DFT results

Cd3(PO4)2 in P21/c was studied in r²SCAN, where its Cd 4d electron count per atom (filled states) equals 9.9, its mean energy of the filled cadmium 4d states measured from the valence band edge equals -6.41 eV, its P 3p electron count per atom (filled states) equals 1.0, its mean energy of the filled phosphorus 3p states measured from the valence band edge equals -5.12 eV, its O 2p electron count per atom (filled states) equals 5.1 and its mean energy of the filled oxygen 2p states measured from the valence band edge equals -3.00 eV.

Ni6Ta2Mo2O17 in R32 was studied in r2SCAN+U+rVV10, where its bulk modulus K equals 88 GPa.

Cl incorporated on the O sublattice in tetragonal β-Bi2O3 (Wyck. 8e, frac. coords 0.18 0.21 0.55, defect's lowest-energy growth limit) was studied in r2SCAN with HSE06 band edges, where its formation energy with the Fermi level at midgap equals 0.17 eV.

the YCo2Ge2 (100) surface in P4/nmm (6.0-Å-thick slab) was studied in HSEsol, where its DOS within ~0.2 eV of EF equals 0.313 states/eV per atom.

Within r2SCAN+rVV10, PdS2Cl6 in P-1 (remark: doubtful: it includes the strain energy of another functional's geometry) is found to have a formation energy from the elements of -0.48 eV per atom.

Ca6PN2 in C2/m was studied in r²SCAN, where its μ_P equals 0.05 Bohr magnetons.

Within r²SCAN, MgMnTe2 in R3m is found to have a Weiss temperature θW of -268 K.

Within r2SCAN+rVV10, against HSE06's band edges, interstitial F in Cd4Te2SeS in I-42m is found to have a donor ionisation energy (EC − ED) of 1.29 eV.

Within r2SCAN+U, Ag3Cu4F12 in C2/m is found to have a volume per atom of 13.0 A^3/atom.

Within r2SCAN shifted to the HSE06 gap, RbLa2Ti2TaO10 in P4mm is found to have an ordinary refractive index at 589 nm of 2.07 and a nc(589 nm) of 2.13.

Within r2SCAN+DMFT at 600 K with a fixed double counting, Ta2VFe2CoSb3 in P3m1 (double counting: fixed, bands: r2scan, kelvin: 600) is found to have a magnetic-ion contribution to the states at the poorer edge of the DMFT gap (0 if there is no gap or a wide band sets it) of 0.00 %.

Within r²SCAN, Ca2Te3O8 in C2/c is found to have a bandgap pressure coefficient αP of -37.3 meV/GPa, a computed hydrostatic deformation potential of the gap (dE_g/dlnV) of 1.05 eV, a computed derivative of the smallest direct gap with respect to ln V of 1.05 eV and a bulk modulus B of 28.1 GPa.

Within HSE, Mn9Cd3CN2 in P-3m1 is found to have a magnetic moment per atom of 2.25 μB/atom.

Within r²SCAN, Zr4RhIr2 in R-3m is found to have an average Bader charge of Zr of 1.57 e, an average Bader charge of Rh of -1.28 e and an average Bader charge of Ir of -2.50 e.

Within HSE, KNCO in R3m is found to have a formation energy from the elements of -1.03 eV per atom.

A Si-on-Cu antisite in Cu2SiTe3 in Cc (4a site at (0.01, 0.25, 0.5)) was studied in r2SCAN+rVV10 with HSE06 band edges, where its (1+/0) CTL above the VBM equals 0.62 eV, its (1+/0) CTL below the CBM equals 0.25 eV, its (0/1-) CTL above the VBM equals 0.69 eV and its (0/1-) CTL below the CBM equals 0.18 eV.